- ScTa₂S₄ in Imm2: r²SCAN cohesive energy with SOC 5.87 eV atom⁻¹
- AlSn₃Cu₂ in Fmm2, -1.2% uniaxial strain along [010]: GGA-PBEsol (remark: without LO-TO splitting) ω_max(Γ) 188 cm⁻¹
- La₅Ag₄In in P4/mmm: r²SCAN formation energy per atom -0.34 eV atom⁻¹
- ZnSnS₂ in C2/m: PET-OMat-S (machine-learned potential) formation energy per atom -0.41 eV atom⁻¹
- Mo₅Cr₃ in Cmmm: r²SCAN total magnetic moment per atom 0.10 μB per atom
- NdZnTl in P63/mmc: r²SCAN interband imaginary permittivity ε″ at 0.5 eV 88, interband imaginary permittivity ε″ at 0.75 eV 34, interband imaginary permittivity ε″ at 1 eV 23, interband imaginary permittivity ε″ at 1.25 eV 27, interband imaginary permittivity ε″ at 1.5 eV 25, interband imaginary permittivity ε″ at 2 eV 16
- film of W₃Tl on amorphous HfSiO₄: r²SCAN (remark: a learned potential made the glass; this method failed a lab check: effective work function on HfO₂) effective work function 4.376 eV
- P4/mmm TiAl(110) on Fddd Sc2Te3(001): r2SCAN+rVV10 (remark: this method failed a lab check: work of separation) work of separation 1.11 J m-2